| formula | space group | method | remark | result |
|---|---|---|---|---|
| MnPt3 | P63/mmc | GGA-PBEsol | - | volume of the conventional unit cell (Z = 2) 116.7 Å³ |
| ZrTiSiGe | Pm | GGA-PBEsol | - | volume of the conventional unit cell 132.2 Å³; number of atoms in the cell 8; volume per atom 16.52 Å³ |
| Mn5As | Cmmm | r²SCAN | - | volume of the conventional unit cell (12 atoms) 172.6 Å³; volume per atom 14.38 Å³ |
| MgHgZn2Te4 | Fmm2 | SG4 | - | volume of the conventional unit cell (32 atoms) 983.6 Å³ |
| ErI3 | C2/m | r²SCAN+rVV10 | - | volume of the conventional unit cell (16 atoms) 665.4 Å³; volume per atom 41.59 Å³ |
| LuAlTa2O8 | P2 | GGA-PBEsol | - | volume of the conventional unit cell (Z = 1) 135.3 Å³ |
| MnCo2Pd | P4mm | GGA-PBEsol | - | volume of the conventional unit cell 49.05 Å³; number of atoms in the cell 4; volume per atom 12.26 Å³ |
| Al4SeS3 | P3m1 | DFT-LDA | - | volume of the conventional unit cell 173.2 Å³; number of formula units Z 1 |
| Hf3IrAl3Si2 | P-62m | r²SCAN | - | volume of the conventional unit cell (9 atoms) 148.0 Å³ |
| K2MnPt3Se6 | R-3m | r²SCAN+rVV10 | - | volume of the conventional unit cell (hexagonal axes) 883.1 Å³; number of formula units Z 3 |
| MgAl2O4 | Pc | r²SCAN | - | volume of the conventional unit cell (Z = 2) 171.2 Å³ |
| TlAsSe2 | P21/c | r²SCAN | - | volume of the conventional unit cell 1859 Å³; number of atoms in the cell 64 |
| RbTlTaSBr5 | Imm2 | PET-MAD-S 1.6 (machine-learned potential) | - | volume of the conventional unit cell (18 atoms) 568.6 Å³ |
| Na2Pd3Se4 | Fmmm | GGA-PBEsol | - | volume of the conventional unit cell 794.1 Å³; number of formula units Z 4 |
| Sn6As3I2Cl | C2/m | MACE-MPA-0 (machine-learned potential) | - | volume of the conventional unit cell 729.7 Å³; number of formula units Z 2; volume per atom 30.40 Å³ |
| Fe4PdPtNi10 | P2/m | EAM (force field) | - | volume of the conventional unit cell 183.4 Å³; number of formula units Z 1; volume per atom 11.46 Å³ |
| ScAlGa2N4 | R3m | PET-MAD-S 1.6 (machine-learned potential) | - | volume of the conventional unit cell (hexagonal axes, 24 atoms) 229.5 Å³ |
| K3CdB5O10 | P21/c | r²SCAN+D4 | - | volume of the conventional unit cell 1009 Å³; number of formula units Z 4 |
| PbSn5Se6 | C2/m | PET-OMAD-S (machine-learned potential) | - | volume of the conventional unit cell (24 atoms) 639.3 Å³ |
| CrPd3Co2O6 | C2/m | PET-OMat-S (machine-learned potential) | - | volume of the conventional unit cell (24 atoms) 262.1 Å³ |
| SrIn2TiO6 | R32 | GGA-PBEsol | - | volume of the conventional unit cell (hexagonal axes) 396.0 Å³; number of atoms in the cell 30; volume per atom 13.20 Å³ |
| Zr3Mo3N4 | R32 | SG4 | - | volume of the conventional unit cell (hexagonal axes) 372.8 Å³; number of formula units Z 3 |
| VWGe4 | C2/m | HSE | - | volume of the conventional unit cell (Z = 2) 175.2 Å³ |
| K2Se5 | C2/m | WC | - | volume of the conventional unit cell 398.2 Å³; number of atoms in the cell 14 |
| hafnium titanate (HfTiO4) | I-4m2 | PET-MAD-S 1.6 (machine-learned potential) | - | volume of the conventional unit cell (12 atoms) 152.5 Å³ |
| Ra2SrHf3O9 | P21/c | r²SCAN | - | volume of the conventional unit cell 876.6 Å³; number of atoms in the cell 60 |
| AgLi2PS4 | I-42m | PET-OMat-S (machine-learned potential) | - | volume of the conventional unit cell 324.4 Å³; number of atoms in the cell 16; volume per atom 20.27 Å³ |
| SrLa2Pd2 | P4/mbm | r²SCAN | - | volume of the conventional unit cell 283.6 Å³; number of atoms in the cell 10; volume per atom 28.36 Å³ |
| RbNa2Bi | Fm-3m | r²SCAN | - | volume of the conventional unit cell (16 atoms) 513.1 Å³ |
| TiTaAl | P63/mmc | HSE | - | volume of the conventional unit cell (6 atoms) 98.93 Å³ |
| LiScAuSn | F-43m | r²SCAN | - | volume of the conventional unit cell (16 atoms) 295.8 Å³ |
| Cr3Ir13 | Amm2 | GGA-PBEsol | doubtful | volume of the conventional unit cell 435.0 Å³; number of formula units Z 2 |